DFT results

When La$_{2}$Ni$_{2}$Zn (#71) is calculated with r2SCAN, the plasma frequency ω$_{p}$ is 3.4 eV, the rms Fermi velocity √⟨v_F²⟩ is 0.33 ×10⁶ m/s, the logarithmic average phonon frequency ω$_{log}$ is 9.0 meV, the Allen–Dynes root-mean-square phonon frequency ω$_{2}$ is 11 meV, the λ⟨(ħω)²⟩ is 89 meV² and the phonon energy at 50% of the integrated e-ph coupling strength λ is 9.2 meV.